Computed values

Within B3LYP, A15 IrV3 (Pm-3n, no. 223) is found to have a Debye temperature of 503 K. In experiments on it, the Debye temperature is 460 K (A15).